PBEsol run on Ca₆As₂Cl₃Br₃ (P4̄m2, no. 115) finished: conventional cell volume = 385.7 Å³, number of formula units Z = 1
vdW-DF2 run on La2ScAlO6 (C2/m) finished: cell volume V (20 atoms) = 257.7 Å³
SOGGA run on TlGa₂Al₃As₆ (P3m1, no. 156) finished: volume of the conventional unit cell = 284.3 Å³, number of atoms in the cell = 12, volume per atom = 23.69 Å³
vdW-DF-C09 run on Li₄H₂O₂BrCl (Pm, no. 6) finished: cell volume V (Z = 1) = 119.2 Å³, volume per atom = 11.92 Å³
PBEsol run on delafossite silver indium oxide finished: conventional cell volume (hexagonal axes, Z = 3) = 175.9 Å³
PET-OMAD-S+D3(BJ) (machine-learned potential) run on Ca₃Ga₃Sn₂VO₁₄ (P321, no. 150) finished: unit-cell volume (23 atoms) = 287.2 Å³
r²SCAN+D4 run on C₇H₄F₂Se (P2₁/m, no. 11) finished: volume of the conventional unit cell (28 atoms) = 380.1 Å³
r2SCAN run on NiSi3P4 (Pmc21) finished: unit cell volume = 553.9 Å³, number of atoms in the cell = 32, volume per atom = 17.31 Å³